Calculated properties

rhombohedral ordered Cd0.75Zn0.25Se (R3m), at 3 gigapascals by Stillinger-Weber (force field) => cell volume per atom 25 Å³ per atom